{"compound": "ZrLu2B6", "space_group": "#166", "method": "GGA-PBE", "mean density of states in a window of roughly ±0.4 eV centred on EF [states/eV per atom]": 0.250, "LuB2–ZrB2 mixing energy (P6/mmm endmembers as reference) [meV per atom]": 1.058}
{"compound": "ZrCO4", "space_group": "#141", "method": "DFT-LDA", "E_f [eV per atom]": -2.7}